Task: estimate the r2SCAN meta-GGA result for Tl₄CaPu₃O₁₂ in Im-3m, No. 229.
Answer: net magnetic moment 6.0 μB per formula unit

Task: estimate the DFT (PBE) result for BeB₂O₄ in P2₁, No. 4.
Answer: net magnetic moment 0.00 μB per formula unit

Task: estimate the v2-sregTM result for AgMnS₂ in P6₃/mmc, No. 194 (remark: other calculations of this phase find no net moment).
Answer: net magnetic moment 2.04 μB per formula unit

Task: estimate the r2SCAN+U result for Ag₂NiCl₄ in Cmmm, No. 65.
Answer: net magnetic moment 0.00 μB per formula unit

Q: What does HISS give for DyNi₂Si₂ in I4/mmm, No. 139 (remark: other calculations of this phase find no net moment)?
A: The net magnetic moment is 5.18 μB per formula unit.

Task: estimate the r2SCAN meta-GGA result for MoO₂F₂ (molybdenum difluoride dioxide) in R3m, No. 160.
Answer: net magnetic moment 0.00 μB per formula unit

Q: What does r2SCAN+rVV10 give for BaU₂O₇ (barium diuranate) in I4/mmm, No. 139?
A: The net magnetic moment is 0.00 μB per formula unit.

Task: estimate the LDA (VWN) result for RbErS₂ in R-3m, No. 166 (remark: other calculations of this phase find no net moment).
Answer: net magnetic moment 3.0 μB per formula unit